First-principles data

r²SCAN+rVV10 predicts that the pseudobrookite-type Ta3N5 (011)–Fe (110) interface (remark: this method failed its lab check) has a work of separation of 1.79 J/m^2, a min(W_sep, 2γ_metal) of 1.79 J/m^2 and a wetting angle θ of 112 deg.

DFT-r2SCAN predicts that amorphous Co60W6B28C6 (remark: a learned potential made the glass) has a c_v (harmonic, 100 K) of 0.187 J g⁻¹ K⁻¹, a c_v (harmonic, 150 K) of 0.275 J g⁻¹ K⁻¹, a c_v (harmonic, 200 K) of 0.335 J g⁻¹ K⁻¹, a c_v (harmonic, 250 K) of 0.376 J g⁻¹ K⁻¹, a c_v (harmonic, 300 K) of 0.405 J g⁻¹ K⁻¹ and a c_v (harmonic, 400 K) of 0.439 J g⁻¹ K⁻¹.

PET-OMat-S (machine-learned potential) gives Al1 Au1 Li1 Y1 in F-43m (remark: without LO-TO splitting) a highest optical phonon frequency at Γ of 326 cm⁻¹.

DFT-r2SCAN gives As6 Mn1 Ni1 in C2/m (remark: metallic, and in good metals electrons carry most of the heat) a Pugh ratio (K/G) of 0.98, a longitudinal sound velocity of 4.70 km/s, a v_t of 3.09 km/s, a mean sound velocity v_m of 3.38 km/s, a θ_D of 380 K and a lower limit of lattice thermal conductivity of 0.86 W/m-K.